Task: estimate the r²SCAN result for A-site-ordered perovskite BaLaCo2O6 [P4/mmm] (remark: doubtful).
Answer: total moment μ_tot 4.69 μB per formula unit